We ran r2SCAN on rhombohedral LaWN3 and found that its bulk-to-shear modulus ratio is 3.19, its P-wave velocity VP is 5.26 km/s, its shear wave velocity is 2.47 km/s, its mean acoustic wave velocity is 2.78 km/s, its Debye temperature is 353 K and its glass limit of κ_lat is 1.0 W m⁻¹ K⁻¹.